DFT-HSE06 run on Cs2SeF2BrCl3 (Fmm2) (remark: doubtful: it includes the strain energy of another functional's geometry) finished: energy of mixing from Cs2SeF2Cl4 and Cs2SeF2Br4 in the I4/mmm structure = 2.101 meV/atom